First-principles data

- CdI2-type magnesium iodide: HSE06+D3 total magnetic moment per formula unit 0.00 μ_B
- hexagonal CoCu (P$\bar{6}$m2): r2SCAN net moment per formula unit 1.76 μB
- orthorhombic Co$_2$Sc$_2$Ti (Immm): r2SCAN net moment 0.00 μB/formula unit
- monoclinic O$_5$PtY$_2$ (P2$_1$/c): r2SCAN net magnetic moment 0.00 μB/formula unit
- tetragonal Fe$_3$Pd$_2$ (I4/mmm): PBEsol magnetic moment 8.66 μB per formula unit
- monoclinic B$_2$BaO$_6$Si (P2$_1$): r2SCAN total magnetic moment per formula unit 0.00 μ_B
- trigonal HgMnSeTe (P3m1): PBEsol (remark: another spin order may be lower) net moment per formula unit 4.93 μB
- triclinic K$_2$Mn$_3$O$_5$Rb$_2$ (P$\bar{1}$): PBE+U magnetic moment 0.00 μB/formula unit
- monoclinic Co$_6$IrPd$_3$ (Pm): RPBE (remark: another spin order may be lower) magnetic moment 12.01 μB per formula unit
- tetragonal Al$_2$NiO (I$\bar{4}$m2): r2SCAN total magnetic moment 0.00 μB/formula unit
- CaOsSn4 (I4/mcm): r2SCAN magnetic moment 0.00 μB/formula unit
- trigonal AgCo$_4$W$_3$ (P3m1): rMS-RPBEl (remark: another spin order may be lower) net moment 5.29 μB/formula unit
- MgTaSbO6 (P-31m): r²SCAN+rVV10 total magnetization 0.00 μB per formula unit
- NaPF6 (R-3): r2SCAN magnetic moment 0.00 μB/formula unit
- Mn7Pd (Im-3m): LDA (remark: another spin order may be lower) total spin moment 25.40 μB per formula unit
- MnCr3(PO4)4 (Pm): r²SCAN+U net magnetic moment 1.00 μB/formula unit